Compound, Symmetry, Functional, Theoretical band gap of the insulating spin channel [eV]
Co2TaAl, Fm-3m, r2SCAN meta-GGA, 1.21
K2PtPuO6, Fm-3m, r2SCAN meta-GGA, 1.57
BaLaMn2O6, P4/mmm, r2SCAN+U, 3.06
PuMnBa3S6, "R-3c, no. 167", r2SCAN+rVV10, 2.46